First-principles data

Calculations on MnP-type nickel monosilicide [Pnma, orthorhombic] (-2% strain applied along the [100] axis) with HSE06 yield a frequency of the lowest Γ-point optical mode (negative values denote imaginary frequencies) of 156.7 cm⁻¹.
With r2SCAN+rVV10, we obtain for FrYSe4 [P4/nbm] an electron DOS effective mass of 1.8 m_0, a 300 K effective density of conduction-band states NC of 6.3e+19 per cm³, a splitting between the lowest and second-lowest conduction bands of 0.33 eV, an effective mass of a hole (m*h) of 0.46 m_0, a DOS effective mass m*_DOS (holes) of 1.2 m_0 and a Nv at room temperature of 3.2e+19 per cm³.